Simulation summary

[r2SCAN meta-GGA] La2RuAuN (space group P4/mmm, tetragonal) (remark: metallic, and in good metals electrons carry most of the heat): bulk-to-shear modulus ratio = 2.68, longitudinal wave velocity = 4.24 km s⁻¹, transverse wave speed cT = 2.12 km s⁻¹, average sound speed v_avg = 2.37 km s⁻¹, Debye temperature (ΘD) = 255 K, κ_min = 0.61 W/mK
[r2SCAN meta-GGA] BaMg3Pt2 (space group C2/m, monoclinic) (remark: metallic, and in good metals electrons carry most of the heat): bulk-to-shear modulus ratio = 2.41, longitudinal wave velocity = 3.54 km s⁻¹, transverse wave speed cT = 1.83 km s⁻¹, average sound speed v_avg = 2.05 km s⁻¹, Debye temperature (ΘD) = 215 K, κ_min = 0.50 W/mK
[r2SCAN meta-GGA] VNiRhPt (space group I-4m2, tetragonal) (remark: metallic, and in good metals electrons carry most of the heat): bulk-to-shear modulus ratio = 1.99, longitudinal wave velocity = 5.65 km s⁻¹, transverse wave speed cT = 3.10 km s⁻¹, average sound speed v_avg = 3.45 km s⁻¹, Debye temperature (ΘD) = 436 K, κ_min = 1.2 W/mK
[r2SCAN meta-GGA] CaCu5P2 (space group Immm, orthorhombic) (remark: metallic, and in good metals electrons carry most of the heat): bulk-to-shear modulus ratio = 2.24, longitudinal wave velocity = 5.44 km s⁻¹, transverse wave speed cT = 2.88 km s⁻¹, average sound speed v_avg = 3.22 km s⁻¹, Debye temperature (ΘD) = 395 K, κ_min = 1.1 W/mK